Calculated properties

Crystal, Space group, Functional, Result, measured
RbAlSe2O8, "C2/m, no. 12", r2SCAN meta-GGA, ρ 3.40 g/cm3; E_compound − E_competing phases 89 meV/atom; cohesive energy (E_coh) 4.09 eV per atom, -
CuTlS, "P4/nmm, no. 129", r2SCAN meta-GGA, average volume per atom 21.3 Å^3/atom, -
Cs2PdSe4, I-42d, r2SCAN+rVV10, ρ 4.92 g/cm3; E_compound − E_competing phases 173 meV/atom; cohesive energy (E_coh) 3.09 eV per atom, -
VNa2F4, "Cmmm, no. 65", r2SCAN+U, calculated band gap 2.47 eV, -
Al5Pt8Pd2Sc5, "I4/m, no. 87", DFT (PBE), formation energy -1.08 eV per atom, -
B3 BeTe, -, HSEsol, calculated smallest direct gap 4.469 eV, "smallest direct gap 4.1 eV (zinc blende, 300 K, optical reflection)"
InAl2P2As, P3m1, GFN1-xTB (tight binding), VRH shear modulus G 26.32 GPa; E_VRH 69.66 GPa; elastic modulus C11 104.7 GPa; elastic modulus C12 45.95 GPa; elastic modulus C13 41.65 GPa; elastic modulus C33 123.8 GPa, -
Al2TiCs2As4, "P4_2/mcm, no. 132", r2SCAN+rVV10, bulk elastic modulus 34 GPa, -